DFT results

According to r²SCAN, Y4CGa2 (I4/mmm) has a volume of the unit cell (Z = 2) of 337.1 Å³.
At the r2SCAN+U level, InV$_{7}$O$_{18}$ (R32) shows a cell volume (hexagonal axes) of 1659 Å³ and a number of formula units Z of 3.
According to PET-OMAD-S+D3(BJ) (machine-learned potential), Hg$_{3}$Zn$_{2}$Te$_{5}$ (I$\bar{4}$m2) has a unit-cell volume of 613.1 Å³ and a number of atoms in the cell of 20.
At the PBEsol level, In2AlSb2As (Imm2) shows a volume of the conventional unit cell (Z = 2) of 364.3 Å³ and a volume per atom of 30.36 Å³.
At the EAM (force field) level, AgAl5 (P2/m) shows a unit-cell volume (Z = 1) of 99.89 Å³.
According to r²SCAN, Ga$_{4}$PAs$_{3}$ (Pmm2) has a volume of the conventional unit cell (8 atoms) of 176.7 Å³.
At the r2SCAN+U+rVV10 level, V$_{2}$O$_{3}$(OH) (P2$_{1}$) shows a unit cell volume of 123.1 Å³ and a number of formula units Z of 2.
At the r2SCAN+U+rVV10 level, LuTiO$_{3}$ (Pnma) shows a unit cell volume of 223.6 Å³ and a number of formula units Z of 4.
According to r²SCAN, TiV$_{4}$W$_{8}$Hg$_{2}$ (C2/m) has a volume of the unit cell (Z = 4) of 975.0 Å³.
At the r²SCAN level, D03 Fe$_{3}$Ga (Fm$\bar{3}$m) shows a unit cell volume of 194.2 Å³ and a number of formula units Z of 4.
At the SCAN+rVV10 level, W$_{2}$Al (I4/mcm) shows a cell volume V (Z = 4) of 179.5 Å³.
At the MACE-MPA-0 (machine-learned potential) level, FeCo$_{2}$PtN (P4/mmm) shows a volume of the unit cell (Z = 1) of 54.27 Å³.
At the MACE-MPA-0 (machine-learned potential) level, CoNiAg$_{2}$ (P$\bar{6}$m2) shows a cell volume V (8 atoms) of 117.2 Å³.
According to rVV10, TiZrS$_{3}$Se (Cm) has a unit cell volume of 265.4 Å³ and a number of formula units Z of 2.
At the r²SCAN level, MgZnSSe (Cc) shows a volume of the conventional unit cell of 363.6 Å³ and a number of formula units Z of 4.
At the r2SCAN+rVV10 level, Cu2SiTeSe2 (Cc) shows a volume of the unit cell (Z = 4) of 529.9 Å³.